Computed values

According to AMSET without the carriers' screening of phonons (r2SCAN's bands fitted to HSE06's, with spin-orbit coupling), Mg3 N1 Sb1 (Pm-3m) has a μ_p at 600 K from AMSET of 40 cm²/(V s), an AMSET power factor S²σ at optimal hole doping at 600 K of 9.4 μW/(cm K²), a thermoelectric power from AMSET for 10¹⁹ holes/cm³ at 600 K of 305 uV/K, a peak p-type ZT at 600 K with an assumed lattice thermal conductivity of 0.39, an AMSET hole mobility along the second-best axis at 600 K of 40 cm²/(V s) and a 1/τ_POP (holes, pure crystal, 600 K) of 111.5 per ps.
According to AMSET without the carriers' screening of phonons (r2SCAN's bands fitted to HSE06's, with spin-orbit coupling), Ge1 Ru2 Si1 (P21) (temperature: 600, bands: hse06, carriers: holes, doping: 19) has a μ_p at 600 K from AMSET of 37 cm²/(V s), an AMSET hole mobility along the second-best axis at 600 K of 35 cm²/(V s), a fraction of hole scattering due to polar phonons in the pure crystal at 600 K of 92 %, a 1/τ_POP (holes, pure crystal, 600 K) of 30.2 per ps, a hole drift mobility μ computed using AMSET at a carrier density of 10¹⁹ cm⁻³ and 600 K of 34 cm²/(V s) and an electrical conductivity σ computed with AMSET for 10¹⁹ cm⁻³ hole doping at 600 K of 67 S/cm.
At the AMSET without the carriers' screening of phonons (r2SCAN's bands fitted to HSE06's, with spin-orbit coupling) level, BiRhO3 (Pnma) shows a μ_p at 600 K from AMSET of 2 cm²/(V s), an AMSET power factor S²σ at optimal hole doping at 600 K of 7.8 μW/(cm K²), a thermoelectric power from AMSET for 10¹⁹ holes/cm³ at 600 K of 544 uV/K, a peak p-type ZT at 600 K with an assumed lattice thermal conductivity of 0.39, an AMSET hole mobility along the second-best axis at 600 K of 2 cm²/(V s) and a 1/τ_POP (holes, pure crystal, 600 K) of 420.5 per ps.
According to AMSET without the carriers' screening of phonons (r2SCAN's bands fitted to HSE06's, with spin-orbit coupling), Cu1 La1 Se1 Te1 (P21/c) has a μ_p at 600 K from AMSET of 31 cm²/(V s), an AMSET power factor S²σ at optimal hole doping at 600 K of 7.6 μW/(cm K²), a thermoelectric power from AMSET for 10¹⁹ holes/cm³ at 600 K of 271 uV/K, a peak p-type ZT at 600 K with an assumed lattice thermal conductivity of 0.24, an AMSET hole mobility along the second-best axis at 600 K of 31 cm²/(V s) and a 1/τ_POP (holes, pure crystal, 600 K) of 124.1 per ps.
At the AMSET without the carriers' screening of phonons (r2SCAN's bands fitted to HSE06's, with spin-orbit coupling) level, CdP2 (I4122) shows a μ_p at 600 K from AMSET of 37 cm²/(V s), an AMSET power factor S²σ at optimal hole doping at 600 K of 24.7 μW/(cm K²), a thermoelectric power from AMSET for 10¹⁹ holes/cm³ at 600 K of 398 uV/K, a peak p-type ZT at 600 K with an assumed lattice thermal conductivity of 0.84, an AMSET hole mobility along the second-best axis at 600 K of 29 cm²/(V s) and a 1/τ_POP (holes, pure crystal, 600 K) of 86.6 per ps.
According to AMSET without the carriers' screening of phonons (r2SCAN's bands fitted to HSE06's, with spin-orbit coupling), stannite CuZn2GaSe4 has a μ_p at 600 K from AMSET of 20 cm²/(V s), an AMSET power factor S²σ at optimal hole doping at 600 K of 16.8 μW/(cm K²), a thermoelectric power from AMSET for 10¹⁹ holes/cm³ at 600 K of 417 uV/K, a peak p-type ZT at 600 K with an assumed lattice thermal conductivity of 0.58, an AMSET hole mobility along the second-best axis at 600 K of 19 cm²/(V s) and a 1/τ_POP (holes, pure crystal, 600 K) of 108.1 per ps.